{"formula": "K3Tl4Te4", "sg": "Immm", "xc": "GGA-PBEsol", "modulus of elasticity in shear [GPa]": 6, "Young's modulus [GPa]": 15}
{"formula": "Be2Ni2P", "sg": "P-3m1", "xc": "r²SCAN", "modulus of elasticity in shear [GPa]": 93, "Young's modulus [GPa]": 235}
{"formula": "lucabindiite (As4ClKO6)", "xc": "r2SCAN+rVV10", "modulus of elasticity in shear [GPa]": 18.5, "Young's modulus [GPa]": 49.4, "Poisson's ratio": 0.33, "mass density [g cm⁻³]": 3.76, "bulk modulus (K) [GPa]": 36.7, "universal anisotropy": 20}
{"formula": "CoMnMo", "sg": "Imma", "xc": "r²SCAN", "modulus of elasticity in shear [GPa]": 147, "Young's modulus [GPa]": 359, "Poisson's ratio": 0.22, "mass density [g cm⁻³]": 9.26, "bulk modulus (K) [GPa]": 217, "universal anisotropy": 0.07}
{"formula": "CaGaSiSr", "sg": "Amm2", "xc": "r²SCAN", "modulus of elasticity in shear [GPa]": 32.8, "Young's modulus [GPa]": 78.5, "Poisson's ratio": 0.20, "mass density [g cm⁻³]": 3.43, "bulk modulus (K) [GPa]": 42.4, "universal anisotropy": 0.28}
{"formula": "N2Zr5", "sg": "C2/c", "xc": "r²SCAN", "modulus of elasticity in shear [GPa]": 74.1, "Young's modulus [GPa]": 192, "Poisson's ratio": 0.29, "mass density [g cm⁻³]": 6.62, "bulk modulus (K) [GPa]": 153, "universal anisotropy": 0.70}
{"formula": "Ce2Zn", "sg": "C2/c", "xc": "r²SCAN", "modulus of elasticity in shear [GPa]": 24, "Young's modulus [GPa]": 63}
{"formula": "Ge3Y2Zn6", "sg": "P-62m", "xc": "r²SCAN", "modulus of elasticity in shear [GPa]": 55.5, "Young's modulus [GPa]": 138, "Poisson's ratio": 0.24, "mass density [g cm⁻³]": 6.68, "bulk modulus (K) [GPa]": 88.9, "universal anisotropy": 0.01}